Simulation summary

[DFT-r2SCAN] Ta9Ir8AuIn2Sn7 [I-4m2]: unit cell volume (Z = 2) = 1076 Å³
[LAK] CuAu-ordered InGaSb₂: unit cell volume = 136.5 Å³, number of formula units Z = 1, volume per atom = 34.12 Å³
[DFT-PBEsol] NiCuAl [P3m1]: unit cell volume (Z = 1) = 36.33 Å³
[DFT-r2SCAN] Sc₅O₃N₃ [Cmcm]: unit cell volume (Z = 4) = 496.3 Å³
[DFT-r2SCAN] InGaAlN₃ [Cm]: unit cell volume (12 atoms) = 147.2 Å³, volume per atom = 12.27 Å³
[DFT-PBEsol] C₄H₄As₈ [P2₁/c]: unit cell volume (32 atoms) = 570.1 Å³
[HISS+SOC] In3GaAsPSb2 [Cm]: unit cell volume = 459.6 Å³, number of formula units Z = 2
[r²SCAN+rVV10] Cs₄Fe₃AuAl₃H₁₈ [R3]: unit cell volume (hexagonal axes, Z = 3) = 1173 Å³, volume per atom = 13.48 Å³
[r²SCAN+rVV10] NbS₂Cl₂ [P1̄]: unit cell volume = 220.3 Å³, number of atoms in the cell = 10
[SevenNet-0 (machine-learned potential)] Pb2HfTiSe6 [Pmm2]: unit cell volume (10 atoms) = 296.3 Å³
[DFT-PBEsol] HfZrS2 [Pmma]: unit cell volume (8 atoms) = 134.1 Å³
[DFT-r2SCAN] KRb₃Sr₄Bi₄ [I4mm]: unit cell volume = 1143 Å³, number of atoms in the cell = 24